formula & space group & theory & remark & magnetic moment per atom [Bohr magnetons per atom] \\
\hline
RbNp2F8 & C2/m & r2SCAN+U & - & 0.0 \\
Ca$_{6}$Co$_{3}$RhO$_{12}$ & P$\bar{1}$ & r2SCAN+U & - & 0.2 \\
Fe3OF5 & P1 & r2SCAN+U & - & 0.0 \\
CaNd$_{3}$O$_{4}$Se$_{2}$Br & Amm2 & r2SCAN+rVV10 & 4f moments left out & 0.0 \\